First-principles data

Calculations on a-Si$_{0.6}$B$_{0.34}$P$_{0.06}$O$_{x}$ with DFT (r2SCAN) (remark: a learned potential made the glass) yield a static dielectric constant of 3.645.
Calculations on Ta5Fe4Ru (space group P4/mmm) with DFT (r2SCAN) (remark: metallic, and in good metals electrons carry most of the heat) yield a bulk over shear modulus of 2.60, a longitudinal sound speed of 4.91 km/s, a transverse sound speed of 2.48 km/s, a mean sound speed of 2.78 km/s, a Debye temperature of 338 K and a minimum lattice thermal conductivity of 0.92 W/(m K).
Calculations on CrPt$_{12}$Ti$_{3}$ (space group P4/mmm, no. 123) with DFT (r2SCAN) yield an elastic constant (C11) of 357 GPa, an elastic constant (C12) of 197 GPa, an elastic constant (C13) of 194 GPa, an elastic constant (C33) of 355 GPa, an elastic constant (C44) of 133 GPa and an elastic constant (C66) of 140 GPa.
With r2SCAN+rVV10, we obtain for CaB2Se6 (space group Cmce) a field gradient Vzz (Ca) of 2.46 ×10²¹ V/m², a field gradient's asymmetry (Ca) of 0.44, a quadrupole coupling size (Ca) of 2.42 MHz, a highest NQR line (Ca) of 0.509 MHz, a field gradient Vzz (B) of -0.31 ×10²¹ V/m² and a field gradient's asymmetry (B) of 0.93.